Simulation summary

zincite (zinc monoxide), complex formed by an In-for-Zn substitution and an In-for-Zn substitution (InZn–InZn) / HSE06 (remark: shallow levels aren't counted) / lowest-energy charge state throughout the bandgap: 2 e